Calculated properties

compound, symmetry, case, method, remark, top optical phonon [cm⁻¹]
tetragonal Sr₂Sn₂SeS₃, I4/mmm, -, PET-MAD-S 1.6 (machine-learned potential), without LO-TO splitting, 247
trigonal rubidium sodium rhodium bromide (Rb₂NaRhBr₆), P-3m1, -, PBEsol, without LO-TO splitting, 253
monoclinic manganese gallium fluoride (MnGaF₅), C2/c, -, r2SCAN+U, without LO-TO splitting, 633
trigonal lanthanum hafnium tantalum oxide (LaHfTaO₆), P-31c, -, r2SCAN, without LO-TO splitting, 740
CoPt3, C2/m, +3.6% biaxial strain in the (001) plane, MEAM (force field), without LO-TO splitting, 318
sillimanite (Al₂SiO₅), -, -, r2SCAN, without LO-TO splitting, 1179
tetragonal calcium silver magnesium fluoride (CaAgMgF₆), P4₂nm, -, r2SCAN, has imaginary modes; without LO-TO splitting, 517
cubic Nb-Ir-Sn compound NbIrSn, F-43m, -, optB88-vdW, without LO-TO splitting, 192
delafossite AgRhO₂, -, -, r2SCAN, without LO-TO splitting, 616
triclinic copper manganese oxide (Cu₂MnO₅), P-1, -, r2SCAN+U, without LO-TO splitting, 886
orthorhombic Ta-Nb-Co compound TaNbCo₆, Pmm2, -, PBEsol, without LO-TO splitting, 280
Zr4GeSi, I422, "-4.5% biaxial strain in the (100) plane, other dimensions held", HSE06, without LO-TO splitting, 373
TlAsSe3, P21, -, PET-MAD-S 1.6 (machine-learned potential), without LO-TO splitting, 288
monoclinic AgB₂PO₆, C2/c, -, r2SCAN+rVV10, without LO-TO splitting, 1383
tetragonal CdZnSi₂As₄, I-4, -, PBEsol+D3, without LO-TO splitting, 404
cubic Ba₄Sb₆O₁₉, I23, -, r2SCAN, without LO-TO splitting, 756